Ag₂Cu₂AsO₆ (C2/m) | r2SCAN+U | energy above hull (E_hull) 59 meV per atom | density of states at the Fermi level 0.41 per eV per atom | γ_bare 10.6 mJ/(mol K²) | theoretical density 6.44 g/cm^3
Au₂Al₂Bi (I4/mmm) | r²SCAN | energy above hull (E_hull) 105 meV per atom | cohesive energy of the solid 3.48 eV per atom | density of states at the Fermi level 0.32 per eV per atom | γ_bare 3.75 mJ/(mol K²) | theoretical density 10.87 g/cm^3 | SOC-corrected formation energy -0.233 eV per atom
Hf₂BC (Cmcm) | r²SCAN | energy above hull (E_hull) 45 meV per atom | cohesive energy of the solid 7.57 eV per atom | density of states at the Fermi level 0.27 per eV per atom | γ_bare 2.56 mJ/(mol K²) | theoretical density 12.28 g/cm^3 | SOC-corrected formation energy -0.939 eV per atom
CaSc2Pd4Ge4 (Immm) | r²SCAN | energy above hull (E_hull) 0.0 meV per atom | cohesive energy of the solid 4.71 eV per atom | density of states at the Fermi level 0.30 per eV per atom | γ_bare 7.7 mJ/(mol K²) | theoretical density 7.25 g/cm^3
AgInTeSe (R3m) | r2SCAN+rVV10 | energy above hull (E_hull) 105 meV per atom | cohesive energy of the solid 3.06 eV per atom | density of states at the Fermi level 0.23 per eV per atom | γ_bare 2.16 mJ/(mol K²) | theoretical density 5.79 g/cm^3 | SOC-corrected formation energy -0.306 eV per atom
Tl₂CrCl₆ (Fm3̄m) | r2SCAN+U+rVV10 | energy above hull (E_hull) 81 meV per atom | density of states at the Fermi level 0.39 per eV per atom | γ_bare 8.37 mJ/(mol K²) | theoretical density 5.21 g/cm^3 | SOC-corrected formation energy -1.119 eV per atom
LaIrCuSi₂ (I4̄m2) | r²SCAN | energy above hull (E_hull) 91 meV per atom | cohesive energy of the solid 5.64 eV per atom | density of states at the Fermi level 0.47 per eV per atom | γ_bare 5.55 mJ/(mol K²) | theoretical density 8.59 g/cm^3 | SOC-corrected formation energy -0.781 eV per atom
Th2AlH4 (I4/mcm) | r²SCAN | energy above hull (E_hull) 43 meV per atom | cohesive energy of the solid 4.05 eV per atom | density of states at the Fermi level 0.21 per eV per atom | γ_bare 3.50 mJ/(mol K²) | theoretical density 8.66 g/cm^3 | SOC-corrected formation energy -0.512 eV per atom
SrAlSi (P6̄m2) | r²SCAN | energy above hull (E_hull) 0.0 meV per atom | cohesive energy of the solid 3.82 eV per atom | density of states at the Fermi level 0.41 per eV per atom | γ_bare 2.91 mJ/(mol K²) | theoretical density 3.17 g/cm^3; vs measured: SrAlSi (phase not stated): Sommerfeld coefficient = 5.4 mJ/(mol K²)
TiW₅ (Cmmm) | r²SCAN | energy above hull (E_hull) 34 meV per atom | cohesive energy of the solid 7.46 eV per atom | density of states at the Fermi level 0.50 per eV per atom | γ_bare 7.14 mJ/(mol K²) | theoretical density 16.91 g/cm^3 | SOC-corrected formation energy -0.034 eV per atom
CuAsO₃ (Pmma) | r2SCAN+rVV10 | energy above hull (E_hull) 122 meV per atom | cohesive energy of the solid 4.16 eV per atom | density of states at the Fermi level 0.06 per eV per atom | γ_bare 0.70 mJ/(mol K²) | theoretical density 5.05 g/cm^3
MnFe₂ (C2/m) | r²SCAN | energy above hull (E_hull) 98 meV per atom | cohesive energy of the solid 4.09 eV per atom | density of states at the Fermi level 0.57 per eV per atom | γ_bare 4.02 mJ/(mol K²) | theoretical density 7.49 g/cm^3